DFT results

Within r2SCAN+U, triclinic CrF<sub>3</sub>OV in P1, No. 1 is found to have a net spin moment of 1.00 μB/atom.